Ba8As5H (I-4, No. 82) by r2SCAN+rVV10 → cell volume (Z = 2) 962.1 Å³
Cr2MoO9 (Cmmm) by GGA-PBEsol → cell volume (Z = 2) 319.8 Å³
B7P2As3Sb2 (R3m, No. 160) by HSE → cell volume (hexagonal axes) 596.1 Å³, number of atoms in the cell 42
indium(III) iodide (InI3) (P-3, No. 147) by r²SCAN → cell volume (56 atoms) 2264 Å³, volume per atom 40.43 Å³
Mn4LiNaS8 (F-43m, No. 216) by MACE-MPA-0 (machine-learned potential) → cell volume 1028 Å³, number of formula units Z 4
lonsdaleite silicon by rev-vdW-DF2 → cell volume (4 atoms) 81.14 Å³, volume per atom 20.28 Å³
Hf2TeSe4S2 (C2, No. 5) by r2SCAN+rVV10 → cell volume 457.7 Å³, number of formula units Z 2, volume per atom 25.43 Å³
copper germanium sulfide (Cu2GeS3) (Cmc21, No. 36) by GGA-PBEsol → cell volume (24 atoms) 429.9 Å³
Sr3PbSe4 (P4/mmm) by r2SCAN+rVV10 → cell volume (Z = 1) 240.5 Å³
HgSnS2 (P3m1, No. 156) by HSE (remark: doubtful: it relaxed to a cell whose proportions differ from the given one's by over 8%) → cell volume 121.8 Å³, number of formula units Z 1
In2Ag2AuPd2 (C2/m, No. 12) by MACE-MPA-0 (machine-learned potential) → cell volume 257.2 Å³, number of atoms in the cell 14
WTi4CN4 (P3m1, No. 156) by PET-OMat-S (machine-learned potential) → cell volume 100.9 Å³, number of atoms in the cell 10
In2Ba3O5Te (P4/mmm, No. 123) by HSE → cell volume (Z = 1) 216.6 Å³
Tm2FeCo2 (Immm) by r²SCAN → cell volume (10 atoms) 171.2 Å³, volume per atom 17.12 Å³
Al5Mn2Ta (I4/mmm, No. 139) by r²SCAN → cell volume 232.2 Å³, number of atoms in the cell 16
Cd2Hg2Se3Te (Pm, No. 6) by r²SCAN → cell volume 245.9 Å³, number of atoms in the cell 8, volume per atom 30.74 Å³